- AgSr3F7 [Cmcm]: DFT-r2SCAN energy above hull 108 meV/atom, cohesive energy 4.88 eV/atom, density 4.55 g/cm³